When a-Hf₀.₅₂Zr₀.₂₄Ta₀.₁₅Al₀.₀₉O₂.₀₃ is calculated with r²SCAN+rVV10 (remark: a learned potential made the glass), the mass per unit volume is 7.860 g cm⁻³, the Young's modulus (Y) is 147.184 GPa, the average number of nearest neighbors per cation is 6.161, the average distance between bonded atoms is 2.075 Å and the ΔE_form is -3.551 eV atom⁻¹.
When Co₂RhBr₈ [C2/m, monoclinic] is calculated with r²SCAN+U+rVV10, the average volume per atom is 27.5 Å^3/atom.